Simulation summary

## hexagonal Nb5P6 in P63/mcm
MACE-MPA-0 (machine-learned potential) results
conventional cell volume (Z = 2): 360.1 Å³

## trigonal SiGe in P-3m1
DFT (PBE) results
unit cell volume: 87.79 Å³
number of formula units Z: 2

## rhombohedral Ge2ZrSnO6 in R3m
LAK results
unit cell volume (hexagonal axes): 429.1 Å³
number of formula units Z: 3

## monoclinic PtAgCu3 in Cm
MS-PBEl results
unit cell volume: 134.0 Å³
number of atoms in the cell: 10